Cd₂SiTe₄ (I4̄) was studied in r2SCAN, static, by perturbation theory, where its static powder d_eff equals 73.78 pm/V and its static SHG d_max (parallel polarizations) equals 100.81 pm/V.
Within r2SCAN, static, by perturbation theory, Cs4Te3SeS2 (P1) is found to have a static powder d_eff of 265.67 pm/V and a static SHG d_max (parallel polarizations) of 609.38 pm/V.